1. Zn7Ge(SH)12F4 (C2): derived from HSE06, and from the study of self-trapping (r²SCAN, with the carrier's self-interaction removed), with any spin-orbit correction theoretical conduction band minimum relative to the small hole polaron level, with any spin-orbit correction to Eg 2.19 eV
2. triclinic Na17Li3H2(CH3)2(CN2)8 (P1): derived from HSE06, and from the study of self-trapping (r²SCAN+rVV10, with the carrier's self-interaction removed), with any spin-orbit correction theoretical conduction band minimum relative to the small hole polaron level, with any spin-orbit correction to Eg 1.91 eV
3. tetragonal Rb3Zn4GaF12 (I4mm): derived from HSE06, and from the study of self-trapping (r²SCAN+rVV10, with the carrier's self-interaction removed), with any spin-orbit correction theoretical conduction band minimum relative to the small hole polaron level, with any spin-orbit correction to Eg 1.38 eV